DFT results

## Hf2PdGe2 (C2/m)
r²SCAN results
average atomic basin volume of hafnium from Bader analysis: 15.3 Å³
average atomic basin volume of palladium from Bader analysis: 18.7 Å³
average atomic basin volume of germanium from Bader analysis: 19.1 Å³

## PtNiFe (Cm, monoclinic)
r²SCAN results
average atomic basin volume of iron from Bader analysis: 10.2 Å³
average atomic basin volume of nickel from Bader analysis: 10.8 Å³
average atomic basin volume of platinum from Bader analysis: 17.5 Å³

## PtC10N2H8Cl4 (P-1)
r2SCAN+rVV10 results
average atomic basin volume of nitrogen from Bader analysis: 11.4 Å³
average atomic basin volume of hydrogen from Bader analysis: 5.8 Å³
average atomic basin volume of platinum from Bader analysis: 21.2 Å³
average atomic basin volume of carbon from Bader analysis: 9.9 Å³
average atomic basin volume of chlorine from Bader analysis: 29.6 Å³

## InZn₅Ca₂ (Cmcm, orthorhombic)
r²SCAN results
average atomic basin volume of calcium from Bader analysis: 14.7 Å³
average atomic basin volume of zinc from Bader analysis: 20.1 Å³
average atomic basin volume of indium from Bader analysis: 34.5 Å³

## SnBa₂SbAs (P2₁/m, monoclinic)
r2SCAN+rVV10 results
average atomic basin volume of barium from Bader analysis: 31.4 Å³
average atomic basin volume of tin from Bader analysis: 36.2 Å³
average atomic basin volume of antimony from Bader analysis: 51.3 Å³
average atomic basin volume of arsenic from Bader analysis: 41.4 Å³

## OsTl₂Br₄Cl₂ (C2/m, monoclinic)
r2SCAN+rVV10 results
average atomic basin volume of thallium from Bader analysis: 29.8 Å³
average atomic basin volume of osmium from Bader analysis: 14.6 Å³
average atomic basin volume of bromine from Bader analysis: 31.0 Å³
average atomic basin volume of chlorine from Bader analysis: 26.6 Å³

## C₁₂H₂₂N₄O₁₀ (P1̄, triclinic)
r2SCAN+rVV10 results
average atomic basin volume of carbon from Bader analysis: 7.9 Å³
average atomic basin volume of hydrogen from Bader analysis: 3.4 Å³
average atomic basin volume of oxygen from Bader analysis: 16.3 Å³
average atomic basin volume of nitrogen from Bader analysis: 14.5 Å³

## Mn₁₂U₂P₇ (P6̄, hexagonal)
r²SCAN results
average atomic basin volume of uranium from Bader analysis: 19.3 Å³
average atomic basin volume of manganese from Bader analysis: 11.2 Å³
average atomic basin volume of phosphorus from Bader analysis: 17.3 Å³

## Ga₂MgBa (P2₁/m, monoclinic)
r²SCAN results
average atomic basin volume of barium from Bader analysis: 32.4 Å³
average atomic basin volume of magnesium from Bader analysis: 8.7 Å³
average atomic basin volume of gallium from Bader analysis: 36.6 Å³

## InAgHf (Pmmn, orthorhombic)
r²SCAN results
average atomic basin volume of hafnium from Bader analysis: 19.1 Å³
average atomic basin volume of silver from Bader analysis: 19.5 Å³
average atomic basin volume of indium from Bader analysis: 22.7 Å³

## NiCo (P3̄m1, trigonal)
r²SCAN results
average atomic basin volume of cobalt from Bader analysis: 10.4 Å³
average atomic basin volume of nickel from Bader analysis: 10.8 Å³

## U3ScSb5 (P63/mcm)
r2SCAN+rVV10 results
average atomic basin volume of uranium from Bader analysis: 22.8 Å³
average atomic basin volume of scandium from Bader analysis: 11.8 Å³
average atomic basin volume of antimony from Bader analysis: 30.7 Å³